Simulation summary

Crystal	Symmetry	Theory	Result
PdAg3Cl8	R-3m	r2SCAN+rVV10	nearest-neighbour bond length d(Pd–Cl) 2.33 Å; nearest-neighbour bond length d(Ag–Cl) 2.50 Å
CuIrNi2	Pmm2	r²SCAN	nearest-neighbour bond length d(Ni–Cu) 2.51 Å; nearest-neighbour bond length d(Ni–Ir) 2.54 Å
RbRhUS3	Cmcm	r²SCAN	nearest-neighbour bond length d(Rh–S) 2.32 Å; nearest-neighbour bond length d(U–S) 2.69 Å; nearest-neighbour bond length d(Rb–S) 3.37 Å
Pd14MnV	P4/mmm	r²SCAN	nearest-neighbour bond length d(V–Pd) 2.71 Å; shortest Pd–Pd distance 2.72 Å; nearest-neighbour bond length d(Mn–Pd) 2.73 Å
PdRhLa2As2O2	P-4m2	r²SCAN	nearest-neighbour bond length d(La–O) 2.40 Å; nearest-neighbour bond length d(Pd–As) 2.46 Å; nearest-neighbour bond length d(Rh–As) 2.46 Å
KIn(SeO3)2	Pnma	r²SCAN	nearest-neighbour bond length d(Se–O) 1.69 Å; nearest-neighbour bond length d(In–O) 2.13 Å; nearest-neighbour bond length d(K–O) 2.76 Å
CrFe2GaC	P4/mmm	r²SCAN	nearest-neighbour bond length d(Fe–C) 1.91 Å; nearest-neighbour bond length d(Cr–C) 1.94 Å; nearest-neighbour bond length d(Cr–Ga) 2.70 Å
Co2RhIr	I-4m2	r²SCAN	shortest Co–Co distance 2.61 Å; nearest-neighbour bond length d(Co–Ir) 2.61 Å; nearest-neighbour bond length d(Co–Rh) 2.61 Å
ordered Zr0.5Ti0.5Br2	Cm	r2SCAN+U+rVV10	nearest-neighbour bond length d(Ti–Br) 2.68 Å; nearest-neighbour bond length d(Zr–Br) 2.69 Å
Al5Pd4Sr2	Pnma	r²SCAN	nearest-neighbour bond length d(Pd–Al) 2.47 Å; nearest-neighbour bond length d(Sr–Pd) 2.97 Å
CuPt14W	P4/mmm	r²SCAN	nearest-neighbour bond length d(W–Pt) 2.72 Å; nearest-neighbour bond length d(Pt–Cu) 2.73 Å; shortest Pt–Pt distance 2.73 Å
LiCs2AsS4	Cmc2_1	r2SCAN+rVV10	nearest-neighbour bond length d(As–S) 2.16 Å; nearest-neighbour bond length d(Li–S) 2.38 Å; nearest-neighbour bond length d(Cs–S) 3.47 Å
AuPd2Mg6	P4_2/mnm	r²SCAN	nearest-neighbour bond length d(Mg–Au) 2.71 Å; nearest-neighbour bond length d(Mg–Pd) 2.81 Å
double perovskite OsInSr2O6	-	r²SCAN	nearest-neighbour bond length d(Os–O) 1.97 Å; nearest-neighbour bond length d(In–O) 2.14 Å; nearest-neighbour bond length d(Sr–O) 2.50 Å
ZrBa4As4	P4_2/nmc	r2SCAN+rVV10	nearest-neighbour bond length d(Zr–As) 2.60 Å; nearest-neighbour bond length d(Ba–As) 3.31 Å
Na5TlF6	C2/m	r²SCAN	nearest-neighbour bond length d(Na–F) 2.20 Å; nearest-neighbour bond length d(Tl–F) 2.60 Å
C7H5ONS	P21	r2SCAN+rVV10	nearest-neighbour bond length d(H–N) 1.02 Å; nearest-neighbour bond length d(C–H) 1.08 Å; nearest-neighbour bond length d(C–N) 1.35 Å; nearest-neighbour bond length d(C–O) 1.37 Å; shortest C–C distance 1.38 Å; nearest-neighbour bond length d(C–S) 1.65 Å
Pt2IrRh	Pmm2	r²SCAN	nearest-neighbour bond length d(Rh–Pt) 2.67 Å; nearest-neighbour bond length d(Ir–Pt) 2.69 Å
Ga3Ni2Ca2	C2/m	r²SCAN	nearest-neighbour bond length d(Ni–Ga) 2.40 Å; nearest-neighbour bond length d(Ca–Ni) 2.83 Å
RuCoSi	Pnma	r²SCAN	nearest-neighbour bond length d(Co–Si) 2.25 Å; nearest-neighbour bond length d(Ru–Si) 2.40 Å
Sc2Te3	R-3	r2SCAN+rVV10	nearest-neighbour bond length d(Sc–Te) 2.90 Å
MoW4V4	I4/mmm	r²SCAN	shortest V–V distance 2.63 Å; shortest W–W distance 2.65 Å; nearest-neighbour bond length d(W–Mo) 2.69 Å
RuTa3S8	Imm2	r2SCAN+rVV10	nearest-neighbour bond length d(Ru–S) 2.39 Å; nearest-neighbour bond length d(Ta–S) 2.44 Å
HfAuIn	F-43m	r²SCAN	nearest-neighbour bond length d(Au–In) 2.78 Å; nearest-neighbour bond length d(Hf–Au) 2.78 Å